compound & theory & remark & valence offset (film less substrate) [eV] & conduction offset (film less substrate) [eV] \\
\hline
RbLuS$_{2}$(0001) on top of Ag$_{3}$PSe$_{4}$(010) & r2SCAN+rVV10 with HSE06 band edges & - & 1.22 & 3.12 \\
Na$_{3}$OCl(100) on top of CaCd$_{2}$P$_{2}$(0001) & r2SCAN+rVV10 with HSE06 band edges & - & -2.01 & 0.04 \\
AlInAs$_{2}$(001) [zincblende (100)] on top of cubic CuI(100), fit 2 & HSE & not checked against measurements & 0.44 & -0.69 \\
ZnSnAs$_{2}$(100) on top of MgGeAs$_{2}$(001) & HSE & not checked against measurements & 0.28 & -0.58 \\
BeS(111)B on top of Y$_{2}$SiO$_{5}$(10$\bar{1}$) & r2SCAN+rVV10 with HSE06 band edges & - & 2.87 & 0.386 \\
I-42d MgSiAs2(001) on P-4m2 InGaAs2(001) [zincblende (100)], fit 2 & r2SCAN+rVV10 & not checked against measurements & -0.41 & 0.79 \\
BaHI(001) on top of SnSe(010) [Cmcm] & r2SCAN+rVV10 with HSE06 band edges & - & -1.73 & 1.27 \\
Fm-3m CaF2(111) on F-43m GaP(111)B, fit 2 & r2SCAN+rVV10 with HSE06 band edges & - & -5.14 & 2.14 \\
CaCd$_{2}$Sb$_{2}$(0001) on top of Te$_{3}$SeO$_{8}$(001) & r2SCAN+rVV10 with HSE06 band edges & - & 3.49 & 0.15 \\
RbNdS$_{2}$(10$\bar{1}$4) on top of BaF$_{2}$(110), fit 2 & r2SCAN+rVV10 with HSE06 band edges & 4f levels left out & 4.15 & -1.61 \\
YNiSb(110) on top of cubic HfO$_{2}$(110) & r2SCAN+rVV10 with HSE06 band edges & - & 4.11 & -0.919 \\
Pm-3m BaSnO3(100) on P21/c As2Se3(010) & r2SCAN+rVV10 with HSE06 band edges & - & -1.08 & -0.46 \\